Computed values

| formula | space group | case | method | remark | result | observed |
|---|---|---|---|---|---|---|
| SrLaAuTe3 | No. 62 | - | r2SCAN+rVV10 | - | quadrupole coupling size (La) 9.56 MHz; highest NQR line (La) 1.83 MHz | - |
| YV2Ga4 | No. 139 | - | r2SCAN | - | mean Bader basin volume (Y) 15.1 Å³; mean Bader basin volume (V) 12.9 Å³; mean Bader basin volume (Ga) 18.8 Å³ | - |
| YRu2P2 | No. 139 | - | PBEsol | - | density of states within about 0.2 eV of the Fermi level 0.370 states/eV per atom; Drude plasma energy (mean over directions) 4.307 eV; Drude plasma energy (in the basal plane) 3.731 eV; Drude plasma energy (along c) 5.273 eV; resistivity times mean free path, ρλ (mean over directions) 15.67 10⁻¹⁶ Ω m²; resistivity times mean free path, ρλ (in the basal plane) 19.12 10⁻¹⁶ Ω m² | - |
| C14H14N4O6 | No. 2 | at p = 3 GPa | evGW@r2SCAN | - | calculated smallest direct gap 5.262 eV | - |
| SrLaCuSeS2 | No. 63 | - | GW (G₀W₀@r2SCAN) | - | quasiparticle weight at conduction bottom 0.79 | - |
| SnSb2Te4 (10-110) | No. 166 | Te-terminated, with Sb beneath, from the bulk band edges | HSE06 | - | surface electron affinity 4.00 eV | - |
| AgRh(SO4)2 | No. 12 | - | r2SCAN | - | elastic constant (C11) 100 GPa; elastic constant (C12) 42.9 GPa; elastic constant (C13) 26.5 GPa; elastic constant (C22) 174 GPa; elastic constant (C23) 64.5 GPa; elastic constant (C33) 84.4 GPa | - |
| TiNiZn | No. 189 | - | r2SCAN | - | states at the Fermi level 0.72 per eV per atom | - |
| Cu2PtSi | Immm | - | HSE06 | - | calculated band gap 0.00 eV | - |
| LaNi2Al | No. 59 | - | r2SCAN | - | elastic constant (C11) 167 GPa; elastic constant (C12) 42.7 GPa; elastic constant (C13) 59.7 GPa; elastic constant (C22) 131 GPa; elastic constant (C23) 64.1 GPa; elastic constant (C33) 121 GPa | - |
| BaLaAgTeSe2 | No. 63 | - | r2SCAN+rVV10 | - | field gradient Vzz (La) 4.04 ×10²¹ V/m²; field gradient's asymmetry (La) 0.95; quadrupole coupling size (La) 20.1 MHz; highest NQR line (La) 3.89 MHz; field gradient Vzz (Te) -14.5 ×10²¹ V/m²; field gradient's asymmetry (Te) 0.19 | - |
| Cs2V4O9 | No. 84 | - | r2SCAN+U | without LO-TO splitting | highest zone-center phonon frequency 1022 cm-1 | - |
| KRhSb | P4/nmm | - | r2SCAN | - | formation energy -0.49 eV/atom | - |
| PbCd4Se2Te3 | No. 119 | - | MS0 | - | volume 34.5 Å³/atom | - |
| Ba2FeTaO6 | No. 123 | - | AM05 | not the ground state | density of states within about 0.4 eV of the Fermi level 0.210 states/eV per atom; spin polarisation near the Fermi level -42.80 %; largest spin moment on one atom 3.347 μB | - |
| CuHgSI (100) | No. 33 | t_film = 10.6 Å | LDA | - | surface electron affinity 4.33 eV | - |
| LaCoGe3 | I4mm | - | HSE06+D3 | - | spin moment of Co 0.00 μB | - |
| BaCdS2 | No. 62 | CB electrons | HSE06+SOC | - | highest power factor over relaxation time (300 K) 2.3 ×10¹⁰ W/(m K² s); highest power factor over relaxation time (600 K) 6.2 ×10¹⁰ W/(m K² s); highest power factor over relaxation time (900 K) 12 ×10¹⁰ W/(m K² s) | - |
| Nowotny–Juza LiZnP | - | - | r2SCAN | - | static dielectric constant 14.2 | static permittivity = 9.6 (zincblende) |
| Zn3CoTe5 | No. 6 | - | r2SCAN+rVV10 | - | calculated band gap 0.00 eV | - |
| Cu2InGaTe4 | I-42m | at 600 K | r2SCAN+rVV10 | - | cubic forces at classical thermal displacements percent of harmonic 30; four phonon percent of heat carrying phonons scattering 28; tunnelling percent of conductivity 3 | - |
| Ga4SbAs3 | No. 215 | Sb antisite on the Ga site (Sb_Ga) | DD-RSH-CAM | further charges may be stable | zero phonon line (hole capture at charge +1) 0.58 eV; relaxation energy (hole capture at charge +1) 0.28 eV; mean phonon energy (hole capture at charge +1) 20 meV; lower bound on the Huang Rhys factor (hole capture at charge +1) 14.0; classical barrier to nonradiative capture (hole capture at charge +1) 0.08 eV; emission peak if radiative (hole capture at charge +1) 0.29 eV | - |
| Lu2MgSe4 | No. 227 | - | r2SCAN+rVV10 | - | energy above hull 0.0 meV/atom; cohesive energy 5.03 eV/atom; density 6.18 g/cm³ | - |
| La6FeBr10 | No. 76 | - | r2SCAN+rVV10 | - | energy above hull 0.0 meV/atom; cohesive energy 4.51 eV/atom; density 5.49 g/cm³ | - |
| VW3Se6Te2 | No. 187 | - | HSE06+D3(BJ) | doubtful | calculated band gap 0.31 eV | - |
| Ca2Co2Ni15 | No. 166 | - | r2SCAN+SOC | - | spin magnetisation 0.65 T | - |
| Sr4PdCu3 | Pmm2 | - | r2SCAN | - | interband ε2 (3 eV) 5.8; interband ε2 (5 eV) 2.4 | - |
| RbCaBr3 | No. 62 | temperature: 300 K | r2SCAN+rVV10 | - | frequency below which heat is carried in 100 nm grains (50%) 102 cm-1; frequency below which heat is carried in 100 nm grains (90%) 141 cm-1 | - |
| CaMg2(SO4)3 | No. 176 | CB electrons | r2SCAN+SOC | - | Seebeck coefficient at 900 K (doping 1e+18 per cm³) -589 μV/K; Seebeck coefficient at 900 K (doping 1e+19 per cm³) -391 μV/K; Seebeck coefficient at 900 K (doping 1e+20 per cm³) -202 μV/K; Seebeck coefficient at 900 K (doping 1e+21 per cm³) -55 μV/K | - |
| P6/mmm TaB2 (10-11) on Pbcn AlTaO4 (001) | - | - | r2SCAN+rVV10 | - | shortest distance across 1.58 Å; interface dipole -0.111 eV | - |
| Ca10Bi3Sb3 | No. 189 | - | r2SCAN+rVV10 | - | formation energy -1.11 eV/atom | - |
| F-43m LiAlGe (100) on I4_1/amd BaCu2O2 (001) | - | - | r2SCAN+rVV10 | - | work of separation 1.88 J/m²; shortest distance across 1.77 Å; interface dipole 2.23 eV | - |